Simulation summary

crystal & space group & method & c$_V$(298 K) [J/(g K)] \\
\hline
BeSnN2 & I-42d & r²SCAN & 0.417 \\